First-principles data

AgMnTiS4 (silver manganese titanium sulfide) (space group Imma) / r2SCAN / unit cell volume (Z = 4): 548.2 Å³
C16H20FeLiN (space group P-1) / r²SCAN+rVV10 / cell volume (78 atoms): 635.7 Å³ / volume per atom: 8.150 Å³
Y3GeN (space group Pm-3m) / PBEsol / unit cell volume: 101.1 Å³ / number of formula units Z: 1
K2PbAs2 (potassium lead arsenide) (space group Ibam) / PET-OMAD-S (machine-learned potential) / unit cell volume (Z = 4): 695.7 Å³ / volume per atom: 34.79 Å³
Ta2TeS3 (space group P3m1) / r2SCAN / conventional cell volume (6 atoms): 134.3 Å³
LaLuRh6B4 (lanthanum lutetium rhodium boride) (space group P6/mmm) / r2SCAN / volume of the unit cell (12 atoms): 159.4 Å³
ScBa2SbO6 (space group Fm-3m) / r2SCAN / volume of the conventional unit cell (Z = 4): 555.6 Å³
Nd5Tl3 intermetallic (space group I4/mcm) / PBE / unit-cell volume (32 atoms): 1005 Å³
sodium gallate (NaGaO2) (space group R-3m) / MACE-MPA-0 (machine-learned potential) / conventional cell volume (hexagonal axes): 128.0 Å³ / number of atoms in the cell: 12
KB2BiO6 (space group R-3) / SCAN / unit cell volume (hexagonal axes, Z = 3): 398.3 Å³ / volume per atom: 13.28 Å³
Ni4Mn4Co4Cu3Fe (space group I4mm) / PBE / unit cell volume (32 atoms): 370.2 Å³
Ru4IrCoSi2 (ruthenium iridium cobalt silicide) (space group P-4m2) / PBEsol / unit cell volume: 104.4 Å³ / number of formula units Z: 1
Pt2SI2 (space group I41/amd) / rev-vdW-DF2 / unit cell volume: 607.6 Å³ / number of formula units Z: 4
Al4ZrTi2O12 (space group R-3) / r2SCAN / unit cell volume (hexagonal axes): 556.9 Å³ / number of formula units Z: 3 / volume per atom: 9.770 Å³
La3Fe2Mo2O12 (lanthanum iron molybdenum oxide) (space group P1) / r2SCAN / cell volume V (19 atoms): 241.9 Å³ / volume per atom: 12.73 Å³
RbMnSn4 intermetallic (space group Pnma) / PBE / unit cell volume: 785.8 Å³ / number of atoms in the cell: 24